Calculations on La2Pd6B (R-3m) with r2SCAN yield a closest Pd–B contact distance of 2.20 Å and a closest La–Pd contact distance of 2.95 Å.

With r2SCAN, we obtain for the (10-1) surface of V2CuAl (P21/m) (ending in Al over Cu) a work function Φ of 4.59 eV.

Calculations on Mg4Ni (P4/nbm) with r2SCAN yield a net spin moment of 0.00 μB per atom.

Calculations on Li8Mn3Ge4O15 (Cm) with HSE06 yield a calculated minimum vertical gap between the valence and conduction bands of 2.77 eV, a theoretical density of 3.69 g/cc and a formation energy with respect to competing phases of 43 meV per atom.

Calculations on Cu3TiO4 (P2/m) with r2SCAN+U yield a Curie–Weiss temperature of -5.7 K.

With r2SCAN+rVV10 with HSE06 band edges, we obtain for Pnma PtSi(100) on F-43m ZnS(110) (remark: this method failed a lab check: a barrier's change between two metals on one substrate) a Schottky barrier to the conduction band of 1.59 eV and a Schottky barrier to the valence band of 1.81 eV.

Calculations on FeAu4PdSb (P4/mmm) with optPBE-vdW (remark: not the ground state) yield a net spin moment of 0.00 μB per atom.

With HSE06, we obtain for Zr2ZnAl3 (P6_3/mmc) an E_form of -0.56 eV per atom.